Simulation summary

rock-salt BaO [Fm-3m] | LDA | unit cell volume (Z = 4) 162.8 Å³
RbCuFCl2 [I4/mcm] | r2SCAN | unit cell volume 431.0 Å³ | number of formula units Z 4
barium silver sulfide (BaAg2S2) [I4_1/amd, #141] | r2SCAN | unit cell volume (Z = 4) 536.4 Å³ | volume per atom 26.82 Å³
ScGe2BiO6 [Amm2, #38] | PBEsol | unit cell volume 288.1 Å³ | number of atoms in the cell 20 | volume per atom 14.40 Å³
Bi2SiO5 [Cmc2_1, #36] | r2SCAN | unit cell volume 446.7 Å³ | number of formula units Z 4
Pb2CdSSe2 [Immm, #71] | AM05 | unit cell volume 314.6 Å³ | number of formula units Z 2 | volume per atom 26.22 Å³
intermetallic FeCo2Zn [Fm-3m, #225] | TM | unit cell volume 178.3 Å³ | number of formula units Z 4
intermetallic PtCd2 [Fm-3m, #225] | PBEsol | unit cell volume (Z = 4) 253.3 Å³
Al2PAs [Pmn2_1, #31] | LDA | unit cell volume 169.3 Å³ | number of formula units Z 2 | volume per atom 21.17 Å³
C6H18N4O6 [P21/c] | r²SCAN+rVV10 | unit cell volume (Z = 2) 548.8 Å³
pyrite-type OsS2 [Pa-3] | r2SCAN | unit cell volume (Z = 4) 179.3 Å³
palladium telluride (PdTe4) [P4/mmm, #123] | r²SCAN+rVV10 | unit cell volume 141.9 Å³ | number of atoms in the cell 5
cesium rhenium oxide (Cs3ReO4) [I-42m, #121] | r2SCAN | unit cell volume (16 atoms) 385.1 Å³
TaNbAl6 [C2/m] | PBE | unit cell volume 255.9 Å³ | number of formula units Z 2 | volume per atom 15.99 Å³
9R-BaSiO3 | r²SCAN+D4 | unit cell volume (hexagonal axes) 528.7 Å³ | number of atoms in the cell 45
scandium aluminum nitride (Sc3AlN) [P6_3/mmc, #194] | LDA | unit cell volume (Z = 2) 167.2 Å³